compound; space group; system; theory; remark; result
tetragonal Ag₂Sn; I4/mmm; -; r2SCAN; -; Fermi-level density of states g(EF) in the presence of SOC 0.31 per eV per atom
Ti6IrN; P-1; -; r2SCAN; -; "per-atom electron population of the occupied Ti(3d) states 2.9; occupied Ti 3d band center relative to the Fermi level -1.67 eV; per-atom electron population of the occupied Ir(5d) states 7.9; occupied Ir 5d band center relative to the Fermi level -3.61 eV; per-atom electron population of the occupied N(2p) states 4.2; occupied N 2p band center relative to the Fermi level -5.31 eV"
orthorhombic La₆Al₂Sn; Immm; -; r2SCAN; -; density of states at the Fermi level 0.89 per eV per atom
tetragonal HfTi₂Mo; P4/mmm; -; r2SCAN; -; magnetic moment per atom 0.00 μB per atom
low-temperature monoclinic barium bismuth oxide; P2₁/c; holes; HSE06 with spin–orbit coupling; -; "largest ratio of power factor to scattering time at 300 K 29 ×10¹⁰ W/(m K² s); largest ratio of power factor to scattering time at 600 K 59 ×10¹⁰ W/(m K² s); largest ratio of power factor to scattering time at 900 K 80 ×10¹⁰ W/(m K² s)"
triclinic C₁₄H₁₄Cl₂N₂O₄; P1̄; -; r2SCAN+rVV10; -; energy separation ΔE to the next valence band 0.15 eV
amorphous O₆₀Al₄₀; -; Re-for-Al substitution, site-to-site average; HSE06; "this method failed its lab check; a learned potential made the glass"; "(+2/+3) defect level above the top of the valence band 0.79 eV; (+2/+3) defect level below the bottom of the conduction band 4.68 eV; (+1/+2) defect level above the top of the valence band 1.85 eV; (+1/+2) defect level below the bottom of the conduction band 3.61 eV; (0/+1) defect level above the top of the valence band 3.54 eV; donor ionization energy (0/+1) 1.92 eV"
YTiSb; I4/mmm; -; r2SCAN; -; magnetic moment per atom 0.00 μB per atom